Computed values

compound  symmetry  method  remark  mixing enthalpy with respect to Pm SnSi5Ge6 and Pm SnSi5C6 [meV atom⁻¹]
C5 Ge1 Si5 Sn1  Pm, no. 6  LAK  doubtful: it includes the strain energy of another functional's geometry  287.9